Simulation summary

## HfWO4 (hafnium tungsten oxide) (space group P4/nmm)
r2SCAN results
ΔEf: -2.7 eV/atom